DFT results

DFT-PBEsol gives TaZr2 (space group P6/mmm) a unit-cell volume (Z = 1) of 60.59 Å³. DFT-r2SCAN gives WRu3 (space group R-3m) a unit cell volume (hexagonal axes) of 173.1 Å³ and a number of atoms in the cell of 12. MEAM (force field) gives CrMn2Ni (space group P4/mmm) a volume of the conventional unit cell (4 atoms) of 47.86 Å³. DFT-HSE06 predicts that LaAg3Al2 (space group P6/mmm) has a unit cell volume of 122.9 Å³ and a number of atoms in the cell of 6. DFT-r2SCAN predicts that AcAg3Sc2O6 (space group P63/mcm) has a cell volume V of 383.8 Å³ and a number of formula units Z of 2. PET-MAD-S 1.6 (machine-learned potential) gives wurtzite GeC (space group P63mc) a unit-cell volume of 47.70 Å³ and a number of atoms in the cell of 4. SCAN+rVV10 gives CdSrSc4O8 (space group P-31m) a volume of the conventional unit cell (14 atoms) of 226.5 Å³ and a volume per atom of 16.18 Å³. DFT-r2SCAN gives Hf3TiC2Ge2 (space group P3m1) a unit cell volume (8 atoms) of 121.8 Å³ and a volume per atom of 15.22 Å³.